Computed values

Boltzmann equation in the hybrid HSE06 predicts that Na6MgCl8 (Fm-3m) has a relative coherence contribution to the lattice thermal conductivity at 300 K (BTE, HSE06) of 31.31 %, a ratio of largest to smallest principal lattice thermal conductivity at 300 K from the phonon Boltzmann equation at the HSE06 level of 1.00, a smallest eigenvalue of κ_lat (HSE06, phonon BTE, T = 300 K) of 1.22 W/m·K, an average phonon linewidth as a percentage of frequency at 300 K from a BTE calculation at the HSE06 level of 5.69 % and a Tr(κph)/3 at 300 K at the HSE06 level of 1.22 W/m·K.